Within PET-OMat-S (machine-learned potential), Ba₄SSe₃ (space group P4/mmm) is found to have an enthalpy of formation of -2.1 eV atom⁻¹.
Li₄MnSn₂Se₇ (space group Cc) was studied in r²SCAN, where its enthalpy of formation equals -1.0 eV atom⁻¹.
Within HSE, BaSrPb2S4 (space group P2/m) is found to have an enthalpy of formation of -1.4 eV atom⁻¹.
Within r²SCAN, LaCuAsP (space group Imm2) is found to have an enthalpy of formation of -0.9 eV atom⁻¹.
Within r²SCAN+rVV10, C18H22I2N2O7 (space group C2) is found to have an enthalpy of formation of -0.4 eV atom⁻¹.
Within HSE, ZrAgNi₄ (space group F4̄3m) is found to have an enthalpy of formation of -0.2 eV atom⁻¹.
Within TM, CsNaO (space group P4/nmm) (remark: doubtful: it relaxed to a cell whose proportions differ from the given one's by over 8%) is found to have an enthalpy of formation of -1.2 eV atom⁻¹.
Y₆TaO₁₂ (space group R3̄) was studied in r²SCAN (remark: doubtful: it includes the strain energy of another functional's geometry), where its enthalpy of formation equals -3.7 eV atom⁻¹.
Sr₄Hf₃ZrO₁₂ (space group P1̄) was studied in r²SCAN, where its enthalpy of formation equals -3.6 eV atom⁻¹.
Within r²SCAN, Hf₂GeC (space group P6₃/mmc) is found to have an enthalpy of formation of -0.9 eV atom⁻¹.
Within r²SCAN, CaScZnGa (space group F-43m) is found to have an enthalpy of formation of -0.4 eV atom⁻¹.
C₁₃H₁₄N₂ (space group P1̄) was studied in r²SCAN+rVV10, where its enthalpy of formation equals -0.1 eV atom⁻¹.
Within r²SCAN, Rh₂HfSn (space group I4/mmm) is found to have an enthalpy of formation of -0.8 eV atom⁻¹.
Within r²SCAN+rVV10, Co4Al13 (space group Pnnm) is found to have an enthalpy of formation of -0.3 eV atom⁻¹.
NdAuSb (space group P6₃/mmc) was studied in r²SCAN, where its enthalpy of formation equals -1.1 eV atom⁻¹.
Within r²SCAN, AlTi₂V₂N₃ (space group P6₃/mmc) is found to have an enthalpy of formation of -1.4 eV atom⁻¹.